Computed values

At the AM05+SOC level, Mg2Cd2Se2TeS (P1) (remark: doubtful: it includes the strain energy of another functional's geometry) shows an energy of mixing from MgCdSeTe and MgCdSeS in the Cc structure of 11.05 meV/atom.